{"compound": "CaLa₄Te₅", "space_group": "I4/mmm", "method": "PBEsol + spin-orbit coupling", "maximum phonon energy [meV]": 22}
{"compound": "PrAuAl", "space_group": "Pnma", "method": "DFT-r2SCAN", "maximum phonon energy [meV]": 33}
{"compound": "TbPdTl", "space_group": "P6̄2m", "method": "DFT-r2SCAN", "maximum phonon energy [meV]": 20}
{"compound": "Nb₅Cu₄Si₄", "space_group": "I4/m", "method": "DFT-r2SCAN", "maximum phonon energy [meV]": 53}
{"compound": "Nb3Ru4Cu", "space_group": "I4/mmm", "method": "DFT-r2SCAN", "maximum phonon energy [meV]": 36}
{"compound": "h-BN", "system": "electrons", "method": "PBEsol on HSE06 bands", "remark": "The power factor isn't converged with the carriers' mesh of wavevectors", "maximum phonon energy [meV]": 203}
{"compound": "Y₃NiPt₂Zn₃", "space_group": "P6̄2m", "method": "PBEsol + spin-orbit coupling", "maximum phonon energy [meV]": 26}
{"compound": "KAu₅", "space_group": "P6/mmm", "method": "PBEsol + spin-orbit coupling", "maximum phonon energy [meV]": 24}
{"compound": "Li₂Sm₂Ge₃", "space_group": "Cmcm", "method": "DFT-r2SCAN", "maximum phonon energy [meV]": 60}